Computed values

[r2SCAN+SOC] Ir6Co5Cr (space group Immm, No. 71): orbital moment μ_L of Cr for b-axis magnetisation = 0.022 μB, Cr orbital moment for magnetization along the c axis = 0.057 μB
[r2SCAN+SOC] Bi2Pd9Cr (space group P4/mmm, No. 123): orbital moment per Bi atom (M ∥ a) = -0.002 μB
[r2SCAN+SOC] CrTlBr4 (space group C2/c, No. 15): orbital moment μ_L of Cr for b-axis magnetisation = 0.009 μB
[r2SCAN+SOC] Cr2NiRh6 (space group Fmmm): orbital moment μ_L of Ni for b-axis magnetisation = 0.048 μB
[r2SCAN+SOC] Rh6CrTi (space group P4/mmm, No. 123): Ti orbital moment for magnetization along the c axis = -0.005 μB, orbital moment per Ti atom (M ∥ a) = -0.006 μB
[r2SCAN+SOC] CrCo3Ir12 (space group P4/mmm): Cr orbital moment for magnetization along the c axis = 0.060 μB, orbital moment per Cr atom (M ∥ a) = 0.050 μB
[r2SCAN+SOC] Cr4FeCuSe4S4 (space group F-43m, No. 216): orbital moment per Cu atom (M ∥ a) = 0.010 μB, orbital moment per Fe atom (M ∥ a) = 0.066 μB, orbital moment per Cr atom (M ∥ a) = -0.014 μB, orbital moment per Se atom (M ∥ a) = 0.004 μB
[r2SCAN+SOC] NbCoRu (space group P63/mmc): Nb orbital moment for magnetization along the c axis = -0.005 μB, orbital moment per Nb atom (M ∥ a) = -0.003 μB, orbital moment per Co atom (M ∥ a) = 0.031 μB
[r2SCAN+SOC] PtRh2Co (space group P4/mmm, No. 123): orbital moment per Co atom (M ∥ a) = 0.074 μB
[r2SCAN+SOC] marcasite CoS2: orbital moment μ_L of Co for b-axis magnetisation = 0.035 μB
[r2SCAN+SOC] Pd9Mn2W (space group P4/mmm, No. 123): W orbital moment for magnetization along the c axis = -0.036 μB, orbital moment per W atom (M ∥ a) = -0.020 μB
[r2SCAN+SOC] Rh5CoMg2B2 (space group P4/mbm, No. 127): Co orbital moment for magnetization along the c axis = 0.075 μB, orbital moment per Co atom (M ∥ a) = 0.070 μB
[r2SCAN+SOC] Mn5TaSc2B2 (space group P4/mbm, No. 127): Ta orbital moment for magnetization along the c axis = -0.049 μB, orbital moment per Ta atom (M ∥ a) = -0.055 μB
[r2SCAN+SOC] Ir3V2Nb (space group P4/mmm, No. 123): Nb orbital moment for magnetization along the c axis = -0.002 μB, V orbital moment for magnetization along the c axis = 0.055 μB, orbital moment per V atom (M ∥ a) = 0.014 μB
[r2SCAN+SOC] Pd2CoTi (space group P4/mmm, No. 123): Co orbital moment for magnetization along the c axis = 0.063 μB, Pd orbital moment for magnetization along the c axis = 0.008 μB, orbital moment per Ti atom (M ∥ a) = -0.008 μB, orbital moment per Co atom (M ∥ a) = 0.061 μB
[r2SCAN+SOC] Ga3CoMg2 (space group P63/mmc, No. 194): Co orbital moment for magnetization along the c axis = 0.058 μB
[r2SCAN+SOC] LaVSn (space group P4/nmm): La orbital moment for magnetization along the c axis = -0.006 μB, V orbital moment for magnetization along the c axis = -0.041 μB, orbital moment per V atom (M ∥ a) = -0.041 μB
[r2SCAN+SOC] Co4ZrSc (space group F-43m, No. 216): orbital moment per Sc atom (M ∥ a) = -0.011 μB, orbital moment per Zr atom (M ∥ a) = -0.015 μB, orbital moment per Co atom (M ∥ a) = 0.067 μB
[r2SCAN+SOC] matlockite-type EuIF: orbital moment per I atom (M ∥ a) = 0.002 μB
[r2SCAN+SOC] PtRh2V (space group P4/mmm, No. 123): orbital moment per V atom (M ∥ a) = -0.008 μB
[r2SCAN+SOC] PdIr2Ni (space group R-3m, No. 166): Ir orbital moment for magnetization along the c axis = -0.013 μB
[r2SCAN+SOC] SnFe8Zr3 (space group R3m, No. 160): Sn orbital moment for magnetization along the c axis = 0.004 μB
[r2SCAN+SOC] Fe4HfSb (space group F-43m, No. 216): orbital moment per Hf atom (M ∥ a) = -0.046 μB, orbital moment per Fe atom (M ∥ a) = 0.057 μB, orbital moment per Sb atom (M ∥ a) = -0.007 μB
[r2SCAN+SOC] CuMn3Ca2Ge4 (space group P-4m2, No. 115): Cu orbital moment for magnetization along the c axis = 0.004 μB, orbital moment per Cu atom (M ∥ a) = 0.002 μB